DFT results

Crystal; Symmetry; Theory; Unsigned on-site spin magnetic moment (Eu, w/ SOC) [μ_B]
EuPb; P4/mmm, #123; r2SCAN; 6.94